Simulation summary

Calculations on Os2NBr8 (P-1) with r²SCAN+rVV10 yield a conduction-band effective mass of 6.90 m_0.

Calculations on Al2Y2Se (R-3m) with DFT-r2SCAN yield an electronic DOS in a window of about ±0.2 eV centered on the Fermi energy of 0.327 states/eV per atom, a Drude ħω_p (rms average over x, y and z) of 2.986 eV, an ωp (basal plane) of 2.988 eV, a c-axis Drude plasma frequency of 2.981 eV, a bulk resistivity × MFP, directional mean of 28.20 10⁻¹⁶ Ω m² and a resistivity–mean free path product in the basal plane of 27.91 10⁻¹⁶ Ω m².

With r²SCAN+rVV10 with HSE06 band edges, we obtain for a hexagonal Nb2AlC (0001)/β-BiF3 (010) Schottky contact (remark: this method failed a lab check: a barrier's change between two metals on one substrate) a Schottky barrier to the valence band of 4.94 eV.

Calculations on Zn5ZrMg4 (P4/mmm) with DFT-r2SCAN yield a mean atomic volume of 17.4 Å3/atom.

With r²SCAN+rVV10, we obtain for Fr2PCl5 (I4mm) a formation enthalpy of -1.55 eV atom⁻¹.

Calculations on Cu7GaSi2 (I4/mmm) with DFT-r2SCAN yield a real part ε1 of the complex permittivity for 633 nm light of -17 and an imaginary part of the dielectric constant at a wavelength of 633 nm of 4.8.

Calculations on rhodium diselenide (Pnnm) with DFT-r2SCAN yield an interband ε2 at 3 eV of 20 and an interband ε2 at 5 eV of 5.8.

Calculations on SbSeF (P3m1) with r²SCAN+rVV10 yield a formation enthalpy of -1.17 eV atom⁻¹.

With DFT-HSE06, we obtain for F on O's site next to Mg on In's site in bixbyite In2O3 (Ia-3) a (0/+) CTL above the VBM of 0.36 eV and a (0/+) CTL below the CBM of 2.24 eV.

With SCAN, we obtain for BeBa2P2 (Ibam) a net spin moment of 0.00 μB/atom.

With r²SCAN+rVV10, we obtain for amorphous Si20.4Ge8.7Na5.5B1.8O63.6 (remark: a learned potential made the glass) a volumetric mass density of 2.677 g/cc, a Young's modulus of 55.748 GPa, a mean cation coordination number of 4.220, an avg. bond length of 1.811 Å and a formation energy per atom (E_form) of -2.551 eV atom⁻¹.

With DFT-r2SCAN, we obtain for BaIn2Sn8 (C2/m) a total DOS at the Fermi energy calculated with SOC of 0.42 per eV per atom.

Calculations on Hf6GeSi (Pm-3) with DFT-r2SCAN yield an incompressibility of 122 GPa.

Calculations on CdCuAgSiTe4 (I-4) with r²SCAN+rVV10 yield a net spin moment of 0.00 μB/atom.

With DFT-HSE06, we obtain for Sr2NaTeO6 (P21/c) a largest magnitude of the magnetisation integrated over one O-centred atomic sphere of 0.25 Bohr magnetons.

Calculations on Cr4SiSe8 (F-43m) (temperature: 600 K) with DFT-r2SCAN yield a median free path of the heat carriers of 66 nm, a median vg (heat carriers) of 2.3 km s⁻¹ and a median τ of heat-carrying phonons of 26 ps.